Computed values

Task: estimate the r²SCAN+U+rVV10 result for CsNiCl$_{3}$ [P6$_{3}$/mmc, no. 194].
Answer: energy above the convex hull 0.0 meV/atom and theoretical density 3.82 g cm⁻³

Task: estimate the r²SCAN+rVV10 result for TbOI [P4/nmm] (remark: 4f levels left out).
Answer: energy above the convex hull 0.0 meV/atom, theoretical density 7.06 g cm⁻³ and formation energy per atom including spin-orbit coupling -3.058 eV atom⁻¹

Q: What does r²SCAN+rVV10 give for Ba$_{2}$NpSnS$_{6}$ [P2$_{1}$/c, no. 14]?
A: The energy above the convex hull is 37 meV/atom, the cohesive energy of the solid is 4.86 eV atom⁻¹, the theoretical density is 5.23 g cm⁻³ and the formation energy per atom including spin-orbit coupling is -1.725 eV atom⁻¹.

Task: estimate the r2SCAN result for K$_{2}$PoTeO$_{6}$ [Fm$\bar{3}$m, no. 225].
Answer: energy above the convex hull 0.0 meV/atom, cohesive energy of the solid 3.74 eV atom⁻¹, theoretical density 6.00 g cm⁻³ and formation energy per atom including spin-orbit coupling -1.337 eV atom⁻¹

Q: What does r2SCAN give for Ca$_{2}$Pb$_{3}$(AsO$_{4}$)$_{3}$Cl [P6$_{3}$/m, no. 176]?
A: The energy above the convex hull is 0.0 meV/atom, the cohesive energy of the solid is 4.62 eV atom⁻¹, the theoretical density is 5.95 g cm⁻³ and the formation energy per atom including spin-orbit coupling is -1.870 eV atom⁻¹.
In experiments on it, the density is 5.82 g/cm³ (hedyphane, single crystal, specific gravity, natural mineral).

Q: What does r2SCAN give for BaPr2CoS5 [I4/mcm] (remark: 4f levels left out)?
A: The energy above the convex hull is 0.0 meV/atom, the theoretical density is 4.97 g cm⁻³ and the non-4f contribution to the total magnetic moment is 0.00 μB per formula unit.

Q: What does r2SCAN give for CsTeF5 [Pnma]?
A: The energy above the convex hull is 0.0 meV/atom, the cohesive energy of the solid is 3.64 eV atom⁻¹, the theoretical density is 4.21 g cm⁻³ and the formation energy per atom including spin-orbit coupling is -2.577 eV atom⁻¹.
Experiment gives it a density of 4.12 g/cm³ (orthorhombic, single crystal, measured density).

Q: What does r²SCAN+rVV10 give for InNbCl6 [C2/m]?
A: The energy above the convex hull is 112 meV/atom, the cohesive energy of the solid is 3.60 eV atom⁻¹ and the theoretical density is 3.25 g cm⁻³.

Task: estimate the r2SCAN result for EuMnSbF [P4/nmm, no. 129].
Answer: energy above the convex hull 0.0 meV/atom, cohesive energy of the solid 4.21 eV atom⁻¹, theoretical density 6.75 g cm⁻³ and formation energy per atom including spin-orbit coupling -2.002 eV atom⁻¹

Q: What does r2SCAN give for KCrAlH$_{6}$ [P$\bar{6}$m2, no. 187]?
A: The energy above the convex hull is 27 meV/atom, the cohesive energy of the solid is 2.60 eV atom⁻¹ and the theoretical density is 2.12 g cm⁻³.

Task: estimate the r2SCAN result for Ga2O3 [P63/mmc].
Answer: energy above the convex hull 82 meV/atom, cohesive energy of the solid 4.85 eV atom⁻¹ and theoretical density 6.11 g cm⁻³
In the lab, Ga2O3 (α, corundum, R-3c) shows a density of 6.4666 g/cm³. In the lab, Ga2O3 (β, monoclinic, C2/m) shows a cohesive energy of 4.9031 eV per atom (0 K).

Task: estimate the r²SCAN+U+rVV10 result for NaCa$_{2}$MnCl$_{8}$ [P2/m, no. 10].
Answer: energy above the convex hull 40 meV/atom and theoretical density 2.42 g cm⁻³

Task: estimate the r²SCAN+U result for ZnFe$_{3}$(P$_{2}$O$_{7}$)$_{2}$ [P2$_{1}$/c, no. 14].
Answer: energy above the convex hull 50 meV/atom and theoretical density 4.05 g cm⁻³

Task: estimate the r²SCAN+rVV10 result for Rb$_{3}$Pa$_{2}$UAs$_{6}$ [C2/m, no. 12].
Answer: energy above the convex hull 17 meV/atom, cohesive energy of the solid 4.30 eV atom⁻¹, theoretical density 6.28 g cm⁻³ and formation energy per atom including spin-orbit coupling -0.943 eV atom⁻¹

Q: What does r2SCAN give for Ba$_{3}$CaGe$_{2}$O$_{6}$ [P$\bar{3}$m1, no. 164]?
A: The energy above the convex hull is 0.0 meV/atom, the cohesive energy of the solid is 5.37 eV atom⁻¹ and the theoretical density is 5.40 g cm⁻³.

Task: estimate the r2SCAN result for Na$_{2}$Nb$_{2}$SeS$_{3}$ [P3m1, no. 156].
Answer: energy above the convex hull 7 meV/atom, cohesive energy of the solid 4.67 eV atom⁻¹ and theoretical density 4.57 g cm⁻³

Q: What does r²SCAN+rVV10 give for CsCmTe$_{2}$ [P6$_{3}$/mmc, no. 194]?
A: The energy above the convex hull is 0.0 meV/atom, the cohesive energy of the solid is 4.06 eV atom⁻¹, the theoretical density is 6.57 g cm⁻³, the M$_{tot}$ is 0.00 μB per formula unit and the formation energy per atom including spin-orbit coupling is -1.562 eV atom⁻¹.

Task: estimate the r2SCAN result for RbNa$_{3}$Cu$_{2}$As$_{2}$ [Pm, no. 6].
Answer: energy above the convex hull 47 meV/atom, cohesive energy of the solid 2.59 eV atom⁻¹ and theoretical density 3.80 g cm⁻³

Q: What does r²SCAN+rVV10 give for Hg(PF$_{6}$)I [P1, no. 1]?
A: The energy above the convex hull is 0.0 meV/atom, the cohesive energy of the solid is 3.49 eV atom⁻¹, the theoretical density is 5.15 g cm⁻³ and the formation energy per atom including spin-orbit coupling is -2.253 eV atom⁻¹.

Q: What does r²SCAN+rVV10 give for YAg$_{3}$Cl$_{6}$ [R$\bar{3}$, no. 148]?
A: The energy above the convex hull is 28 meV/atom, the cohesive energy of the solid is 3.63 eV atom⁻¹ and the theoretical density is 4.22 g cm⁻³.

Task: estimate the r2SCAN result for Y$_{3}$SbO$_{3}$ [C2/m, no. 12].
Answer: energy above the convex hull 39 meV/atom, cohesive energy of the solid 6.47 eV atom⁻¹, theoretical density 5.59 g cm⁻³ and formation energy per atom including spin-orbit coupling -3.127 eV atom⁻¹

Task: estimate the r²SCAN+U result for Ba$_{3}$NiOs$_{2}$O$_{9}$ [P$\bar{3}$m1, no. 164].
Answer: energy above the convex hull 0.0 meV/atom, theoretical density 8.42 g cm⁻³ and formation energy per atom including spin-orbit coupling -2.168 eV atom⁻¹

Q: What does r²SCAN+rVV10 give for Rb$_{2}$K$_{2}$ZnSb$_{2}$ [R$\bar{3}$m, no. 166]?
A: The energy above the convex hull is 21 meV/atom, the cohesive energy of the solid is 2.08 eV atom⁻¹, the theoretical density is 3.02 g cm⁻³ and the formation energy per atom including spin-orbit coupling is -0.537 eV atom⁻¹.

Task: estimate the r²SCAN+U+rVV10 result for tetragonal WRb₂Br₂Cl₄ [I4/mmm].
Answer: energy above the convex hull 0.0 meV/atom and theoretical density 4.18 g cm⁻³